According to DFT-PBEsol, Zn₁₁Pt₄Sc (P4/mmm) has a bulk modulus of 147 GPa. According to r²SCAN+rVV10 and r²SCAN, C₉H₂₀Br₅N (I-4) has a largest longitudinal e of 0.05 C/m², a size of hydrostatic d of 0.0 pC/N, a largest thickness coupling k2 of 0.3 %, a largest clamped film e31f of 0.07 C/m² and a largest harvesting figure of 0.11 GPa. According to DFT (r2SCAN), Al₉Ru₂ (P2₁/c) has a field gradient Vzz (Ru) of -2.13 ×10²¹ V/m², a field gradient's asymmetry (Ru) of 0.42, a quadrupole coupling size (Ru) of 23.6 MHz and a highest NQR line (Ru) of 6.87 MHz. At the DFT (r2SCAN) level, VMnPd14 (P4/mmm) shows a plasma frequency of 4.27 eV, a rms Fermi velocity of 3.22 ×10⁵ m/s, a resistivity times mean free path of 11.2 ×10⁻¹⁶ Ω m², a lowest plasma frequency of 3.79 eV, a highest plasma frequency of 4.50 eV and a resistivity times mean free path along best axis of 10.1 ×10⁻¹⁶ Ω m².